Calculated properties

tetragonal In₃Au₄MgSr₂ (P4̄m2)
functional: r²SCAN
unit cell volume: 248.8 Å³
number of formula units Z: 1

RuW7S16 (Amm2)
functional: rev-vdW-DF2
volume of the unit cell: 866.9 Å³
number of atoms in the cell: 48

cubic NaBC₄N₄ (Fd3̄m)
functional: r²SCAN
unit-cell volume (Z = 8): 1638 Å³
volume per atom: 20.48 Å³

Be4SO3 (Cm)
functional: PET-OMAD-S (machine-learned potential)
unit cell volume (16 atoms): 137.8 Å³
volume per atom: 8.615 Å³

stannite ZnAg₂SiSe₄
functional: r²SCAN
cell volume (16 atoms): 386.4 Å³

Li4TaNb3O12 (R3)
functional: r²SCAN
volume of the unit cell (hexagonal axes): 632.6 Å³
number of formula units Z: 3

orthorhombic MoCo₂Nb₂Ta (Cmmm)
functional: r²SCAN
cell volume V (12 atoms): 178.3 Å³

orthorhombic SiO₂ (C222₁)
functional: PBEsol
unit cell volume: 365.9 Å³
number of formula units Z: 8

zeta′-GaAg₂
functional: r²SCAN
cell volume (Z = 3): 150.9 Å³
volume per atom: 16.77 Å³

orthorhombic Sc₃TmO₆ (Ibca)
functional: r²SCAN
cell volume V (80 atoms): 993.6 Å³
volume per atom: 12.42 Å³

rhombohedral ZnGeIn₄O₈ (R3m)
functional: PBEsol
volume of the conventional unit cell (hexagonal axes, 42 atoms): 553.9 Å³

rhombohedral AlInMgO₄ (R3m)
functional: r²SCAN
volume of the unit cell (hexagonal axes): 234.0 Å³
number of formula units Z: 3
volume per atom: 11.14 Å³

trigonal Cr₂N (P3̄1m)
functional: PET-OMATPES (a learned potential that was trained on r²SCAN), at its own relaxed structure and not DFT's
unit cell volume (9 atoms): 85.50 Å³

hexagonal Co₂La₂Te (P6₃/mmc)
functional: r²SCAN
volume of the unit cell: 256.8 Å³
number of atoms in the cell: 10
volume per atom: 25.68 Å³

monoclinic V₅TiO₈ (Cm)
functional: r²SCAN+U
unit cell volume (28 atoms): 306.0 Å³

tetragonal Ti₂ZrPb₃O₉ (P4/mmm)
functional: MACE-MPA-0+D3(BJ) (machine-learned potential)
unit cell volume: 197.2 Å³
number of atoms in the cell: 15